DFT results

formula & symmetry & functional & magnetic moment [μB/formula unit] \\
\hline
Ra$_{2}$PuTiO$_{6}$ & Fm$\bar{3}$m & r2SCAN & 0.00 \\
Ba$_{3}$PdTe$_{2}$O$_{9}$ & P$\bar{3}$m1 & r2SCAN & 0.00 \\
RbAgFeF$_{6}$ & P$\bar{4}$2$_{1}$m & r²SCAN+U & 0.00 \\
Ag$_{3}$MoBr$_{6}$Cl$_{2}$ & C2/m & r²SCAN+U+rVV10 & 1.39 \\